DFT-r2SCAN run on Zr2RuPtSb2 (I-42d) finished: r.m.s. amplitude of thermal vibration of Sb along the c-axis at T = 298 K = 0.064 Å, rms thermal displacement of Sb atoms normal to the c axis at 298 K = 0.064 Å
r2SCAN+rVV10 run on Sn(NH2)2F2 (C2/m) finished: hole effective mass along b = 0.40 m₀, valence-band hole effective mass at an angle of 36° to the reciprocal axis a* = 11 m₀
r2SCAN with HSE06 band edges run on BeAs2 (C2/c), interstitial H (remark: further charges may be stable) finished: free-to-bound emission linewidth at room temperature (hole capture in charge state -1) = 0.24 eV
DFT-r2SCAN run on Mg2Rh (P-62m) finished: volume-normalised absorption cross-section of a small spherical particle in water over 400–700 nm = 17 μm²/μm³, volume-normalised absorption cross-section of a small spherical particle in water over 700–1350 nm = 5.9 μm²/μm³